Zr3Zn3C (Fd-3m), (111) slab, terminated by 3 Zr over ZnC3
functional: DFT (r2SCAN)
work function: 3.47 eV

AgCoS2 (R3m)
functional: r2SCAN shifted to the HSE06 gap
calculated onset above band gap: 0.70 eV
onset of direct absorption at 10 per μm: 2.16 eV
direct absorption at 589 nm: 0.00 per μm
efficiency of an ideal solar cell 0.5 μm thick by direct absorption: 12.1 %

CaAl2Si2-type BaMg2As2 (P-3m1), missing Mg atom (VMg), in the growth that favours it most
functional: r2SCAN+rVV10 with HSE06 band edges
formation energy with Fermi level at valence band top (charge -1): 2.66 eV
formation energy with Fermi level at valence band top (charge -2): 3.35 eV

Cs2Cd2AsBi (P4mm), Cd-site Ga (GaCd), 1 in 8
functional: hybrid DFT (HSE06)
remark: doubtful: it includes the strain energy of another functional's geometry
substitution energy: 0.46 eV

La6IrO12 (R-3)
functional: MACE-MPA-0+D3(BJ) (machine-learned potential)
elastic constant C44: 46.80 GPa
Poisson's ratio (Hill average): 0.326
longitudinal speed of sound in a polycrystal: 5.198 km/s
transverse speed of sound in a polycrystal: 2.640 km/s
elastic Debye temperature: 350.1 K

CaH4P2O8 (P-1)
functional: hybrid DFT (HSE06)
calculated least direct gap: 7.84 eV
calculated band gap with spin-orbit coupling: 7.72 eV

CsKAgAs (Ama2)
functional: SevenNet-0 (machine-learned potential)
volume: 35.4 Å³ per atom

La6Co2Sb (Immm)
functional: DFT (r2SCAN)
states at the Fermi level per eV per atom of its element (La 5d): 0.83
states at the Fermi level per eV per atom of its element (La 4f): 0.082
states at the Fermi level per eV per atom of its element (Co 3d): 0.39
states at the Fermi level per eV per atom of its element (Sb 5s): 0.020
states at the Fermi level per eV per atom of its element (Sb 5p): 0.16

Mg6Sn2N (Fm-3m)
functional: DFT (r2SCAN)
interband ε2 (0.5 eV): 36
interband ε2 (0.75 eV): 9.4
interband ε2 (1 eV): 3.9
interband ε2 (1.25 eV): 13
interband ε2 (1.5 eV): 18
interband ε2 (2 eV): 27

LaYBiTe (R3m)
functional: r2SCAN+rVV10
permittivity at 633 nm (ε1): 8.2
permittivity at 633 nm (ε2): 5.5

Sr2CrNpO6 (I4/m)
functional: r2SCAN+U
electron mass (in the ab plane): 9.7 m_e

Hf6RhSb2 (P-62m)
functional: DFT (r2SCAN)
electrons per atom (filled shells, Sb 5p): 3.6
band centre from the Fermi level (filled shells, Sb 5p): -3.97 eV

beta-lead dioxide (P42/mnm)
functional: r2SCAN+SOC
remark: The undoped crystal's own electrons and holes change the coefficient by 10 μV/K or more up to 10²⁰ per cm³ at 300 K, up to 10²¹ at 600 K and up to 10²¹ at 900 K, and the second set's often at heavier doping and lower temperature too. Those values, of which some even have their sign reversed, hang on the overlap, and on giving electrons and holes the same relaxation time. r2SCAN can close a real gap
undoped conductivity over relaxation time (a, 300 K): 8.5 ×10¹⁸ per Ω m s
undoped conductivity over relaxation time (a, 600 K): 15 ×10¹⁸ per Ω m s
undoped conductivity over relaxation time (a, 900 K): 20 ×10¹⁸ per Ω m s
undoped conductivity over relaxation time (c, 300 K): 11 ×10¹⁸ per Ω m s
undoped conductivity over relaxation time (c, 600 K): 18 ×10¹⁸ per Ω m s
undoped conductivity over relaxation time (c, 900 K): 24 ×10¹⁸ per Ω m s

Ba4SbN4 (C2)
functional: r2SCAN+rVV10
density: 5.13 g/cm³
energy above competing phases: 143 meV/atom
cohesive energy: 4.23 eV/atom

CoMnO3 (R3), on the lattice of CoNbO3
functional: DFT (r2SCAN)
remark: doubtful: the run may have ended in a false, metastable or unconverged electronic or spin state
lowest optical phonon at the zone centre (negative if imaginary): 119.6 cm⁻¹

HfFeCo2 (P4/mmm)
functional: DFT (r2SCAN)
volume: 13.7 Å³ per atom